- Rh₂Ni₆W (space group C2/m): r2SCAN energy of formation -0.04 eV per atom
- Zn₂Ni₄Ca₃ (space group C2/m): r2SCAN energy of formation -0.22 eV per atom
- InAl3P3As (space group P3m1): optB88-vdW (remark: doubtful: it includes the strain energy of another functional's geometry) energy of formation -0.55 eV per atom
- Na2InBiCl6 (space group R3): LDA energy of formation -1.63 eV per atom